First-principles data

We ran r2SCAN meta-GGA on Ir<sub>3</sub>PtSc<sub>2</sub>Si<sub>4</sub> in P-4m2, no. 115 and found that its g(E<sub>F</sub>) is 0.32 per eV per atom.